Simulation summary

Al<sub>3</sub>P<sub>2</sub>As in Imm2, orthorhombic; PBEsol; static dielectric constant 10.9